- LaCuO2 [P63/mmc], temperature: 300: Boltzmann equation in PET-MAD, on a structure that the potential relaxed and DFT didn't wave-like tunneling fraction of κ_L at 300 K from the Boltzmann transport equation with a machine learning potential 0.79 %, relative weight of the four-phonon channel in the scattering of phonons that carry heat, from MLIP-based Boltzmann transport at 300 K 12.1 %, Λ at κ_cum/κ_L = 0.5 (MLP-based phonon BTE, 300 K) 116.1 nm, lattice thermal conductivity κ_a at 300 K (Boltzmann transport, ML potential) 12.25 W/(m·K), b-axis lattice thermal conductivity at 300 K (machine-learned interatomic potential, phonon BTE) 12.25 W/(m·K), c-axis lattice thermal conductivity at 300 K from the Boltzmann transport equation with a machine-learned potential 16.30 W/(m·K)
- CuAu-I ordered In0.5Ga0.5As, Zn_Ga-Be_Ga pair, ordered arrangement of the alloy atoms: HSE06 (remark: at or just beyond a band edge in HSE06) transition level (0/-2) above E_v -0.09 eV, transition level (0/-2) below E_c 0.72 eV
- WIr [P4/mmm], (110) surface, 7.8 Å film: PBEsol work function 4.94 eV
- calcium manganese iron phosphide (CaMnFeP2) [No. 119], (103) facet, Mn-terminated, with P beneath: r2SCAN work function 3.31 eV
- Ti2NbAl5 intermetallic [No. 139]: r2SCAN Ti 3d PDOS at E_F (states/eV/Ti atom) 1.14, Nb 4d PDOS at E_F (states/eV/Nb atom) 1.07, Al 3p PDOS at E_F (states/eV/Al atom) 0.21
- cesium silver palladium fluoride (Cs2AgPdF6) [No. 225]: r2SCAN magnetisation μ_0M 0.068 T, degree of spin polarisation at the Fermi energy 100 %
- chromium aluminum silicide (Cr6AlSi) [No. 200]: r2SCAN single-crystal elastic constant C11 258 GPa, single-crystal elastic constant C12 -2.5 GPa, single-crystal elastic constant C44 118 GPa
- CaMg2Pd9 intermetallic [No. 123]: r2SCAN electronic density of states at the Fermi level N(E_F) 0.86 per eV per atom
- iron indium oxide (FeIn2O4) [No. 141], at a temperature of 300 K: r²SCAN+U phonon frequency at 50% of cumulative κ_lat (grain size 100 nm) 73 1/cm, phonon frequency at 90% of cumulative κ_lat (grain size 100 nm) 195 1/cm
- MoTe [P63/m]: r2SCAN mean atomic volume 29.1 Å³/atom
- Fm-3m TbAs (100) contact on I-42m Ag2ZnSnS4 (001): r²SCAN+rVV10 with HSE06 band edges (remark: this method failed a lab check: a barrier's change between two metals on one substrate; 4f levels left out) Schottky barrier Φ_n 0.314 eV, Schottky barrier Φ_p 1.01 eV
- Sc2ZnGa5 intermetallic [No. 55]: r2SCAN bulk modulus K 89 GPa
- yttrium cobalt aluminum silicide (Y3CoAl3Si2) [No. 189]: r2SCAN single-crystal elastic constant C11 180 GPa, single-crystal elastic constant C12 47.6 GPa, single-crystal elastic constant C13 63.8 GPa, single-crystal elastic constant C33 198 GPa, single-crystal elastic constant C44 106 GPa
- GaSnSe [R-3m]: r²SCAN+rVV10 mean Ga Bader volume 18.7 Å^3, mean Sn Bader volume 30.0 Å^3, mean Se Bader volume 35.7 Å^3
- LiCuAg3Zn4 intermetallic [No. 44], biaxially strained by +1.5% in the (010) plane: HSE06 DOS near E_F (about ±0.2 eV) 0.229 states/eV per atom, strain energy 3.269 meV per atom, half-trace of the in-plane stress tensor (compression negative) 2.314 GPa
- thallium iron chloride (Tl2FeCl4) [No. 4]: r²SCAN+U+rVV10 shifted to the HSE06 gap direct optical absorption onset E_onset at 1 μm⁻¹ 3.71 eV, calculated onset energy in excess of the band gap E_g 0.22 eV, direct optical absorption onset E_onset at 10 μm⁻¹ 4.90 eV, direct absorption coefficient at 589 nm 0.00 per μm, ideal solar cell efficiency η (thickness L = 0.5 μm, direct absorption) 0.6 %
- La2Ru2Ir3B4 [Fmmm]: r2SCAN interband part of Im ε(ω) at a photon energy of 0.5 eV 35, interband part of Im ε(ω) at a photon energy of 0.75 eV 27, interband part of Im ε(ω) at a photon energy of 1 eV 33, interband part of Im ε(ω) at a photon energy of 1.25 eV 24, interband part of Im ε(ω) at a photon energy of 1.5 eV 18, interband part of Im ε(ω) at a photon energy of 2 eV 18
- CaGe2O5 [No. 2], Li_Ca: DD-RSH-CAM (remark: further charges may be stable) acceptor level (0/-1) above E_v 2.52 eV, acceptor level (0/-1) below E_c 3.83 eV
- CaYPS [R3m]: r2SCAN electron effective mass in the ab plane 0.33 m_0, c-axis electron effective mass 0.34 m_0
- ThTa6Cl18 [R-3]: r²SCAN+rVV10 electric field gradient V_zz at Th -4.93 ×10²¹ V/m², asymmetry parameter η of the Th EFG tensor 0.00, Th quadrupolar coupling magnitude 370 MHz, highest Th NQR frequency 111 MHz, electric field gradient V_zz at Ta -5.44 ×10²¹ V/m², asymmetry parameter η of the Ta EFG tensor 0.03
- hafnium titanium zinc nitride (HfTi2ZnN) [No. 123]: r2SCAN electric field gradient V_zz at Hf -29.5 ×10²¹ V/m², asymmetry parameter η of the Hf EFG tensor 0.00, Hf quadrupolar coupling magnitude 2404 MHz, highest Hf NQR frequency 515 MHz, electric field gradient V_zz at Ti -9.38 ×10²¹ V/m², asymmetry parameter η of the Ti EFG tensor 0.15
- La2Ni2Pt5In intermetallic [No. 127]: r2SCAN electronic density of states at the Fermi level N(E_F) 0.70 per eV per atom
- hafnium zirconium tantalum nitride (Hf3Zr4TaN8) [No. 166], Na_Zr (site 1 of 2), sublattice concentration 1/8: r²SCAN+rVV10 DOS near E_F (about ±0.4 eV) 0.278 states/eV per atom
- hexagonal Ga2S3 [P61], Mn substituting for Ga (site 1 of 2), 1 in 12: LDA (remark: doubtful: it includes the strain energy of another functional's geometry) substitution energy E_sub 1.88 eV
- ytterbium rhodium arsenide (Yb4Rh7As6) [No. 229]: r2SCAN interband part of Im ε(ω) at a photon energy of 3 eV 11, interband part of Im ε(ω) at a photon energy of 5 eV 8.8
- Pd3P2S8 [No. 164], at a temperature of 600 K: r²SCAN+rVV10 lattice thermal conductivity along the a axis within a single 100 nm grain 1.2 W/(m·K), intragranular κ_lat along the b axis (grain size 100 nm) 1.2 W/(m·K), κ_L ∥ c (within one 100 nm grain) 0.85 W/(m·K)
- Au4In4SnBi intermetallic [No. 156], SL with (m, n) = (2, 2): PBEsol formation energy -0.04 eV atom⁻¹
- perovskite GdScO3: r²SCAN+U ΔSCF, scaled to measurement lowest Ce³⁺ 4f–5d absorption energy 3.57 eV
- WTaPd4 intermetallic [No. 123]: SG4 DOS near E_F (about ±0.2 eV) 0.734 states/eV per atom, Voigt–Reuss–Hill shear modulus 87.34 GPa, E_VRH 231.9 GPa, single-crystal elastic constant C11 373.2 GPa, single-crystal elastic constant C12 100.7 GPa, single-crystal elastic constant C13 190.7 GPa
- delafossite AgFeO2 [No. 166]: r²SCAN+U effective mass of electrons 1.30 m_0
- hafnium vanadium oxide (HfVO4) [No. 13]: r²SCAN+U RMS atomic displacement (Hf, a axis, 298 K) 0.057 Å, rms displacement of Hf along the b axis at 298 K 0.054 Å, u_rms,∥c(Hf, 298 K) 0.054 Å, RMS atomic displacement (V, a axis, 298 K) 0.053 Å, rms displacement of V along the b axis at 298 K 0.057 Å, u_rms,∥c(V, 298 K) 0.059 Å
- lithium manganese fluoride (Li2MnF5) [No. 15]: r²SCAN+U (remark: without LO-TO splitting) maximum zone-center phonon frequency (no LO-TO splitting) 603 1/cm